K3Ac2NpSe6 [C2/m] / HSE06 / theoretical smallest direct band-gap energy Eg,dir: 2.58 eV
CuNbO4 [C2/m] / r2SCAN / largest atomic magnetic moment: 0.96 μ_B / saturation magnetization: 0.00 T / E(lowest non-FM order) − E(FM): -104 meV per magnetic atom
Mo5Al [C2/m] / r2SCAN / theoretical band-gap energy: 0.00 eV
K3Nd2TmSe6 [C2/m] / r²SCAN+rVV10 / ΔE(VB1–VB2): 0.00 eV
Y3IrIn3Si2 [P-62m] / r2SCAN / Fermi-level density of states: 0.22 per eV per atom
CaNi2GeSi [I4mm] / r2SCAN / plasma energy ħω_p: 5.29 eV / rms Fermi velocity ⟨v_F²⟩^(1/2): 5.44 ×10⁵ m/s / resistivity–mean free path product (ρλ): 9.84 ×10⁻¹⁶ Ω m² / lowest Drude plasma frequency: 5.29 eV / highest plasma frequency ωp in any direction: 5.30 eV / product of resistivity and electron mean free path along the most favourable axis: 9.13 ×10⁻¹⁶ Ω m²
Ca2PdGa [R3m] / r²SCAN+rVV10 / Fermi-level density of states: 0.69 per eV per atom
Nb5MoSb2 [P-4m2] / r2SCAN / average Nb Bader charge: 0.47 e / average Mo Bader charge: -0.27 e / average Sb Bader charge: -1.04 e